Computed values

Experiment gives LaMo6S8 (R-3) a Sommerfeld coefficient of 37.9 mJ/(mol K²) (Chevrel phase). When Chevrel-phase LaMo6S8 is calculated with r²SCAN, the convex hull distance ΔE_hull is 0.0 meV atom⁻¹, the cohesive energy is 5.21 eV per atom, the density of states at the Fermi level is 0.46 per eV per atom, the bare Sommerfeld coefficient is 16.2 mJ/(mol K²) and the theoretical density is 5.71 g/cm3.
When Ti12CuAl3 (P4/mmm) is calculated with r²SCAN, the convex hull distance ΔE_hull is 44 meV atom⁻¹, the cohesive energy is 4.63 eV per atom, the density of states at the Fermi level is 0.88 per eV per atom, the bare Sommerfeld coefficient is 33.3 mJ/(mol K²) and the theoretical density is 4.56 g/cm3.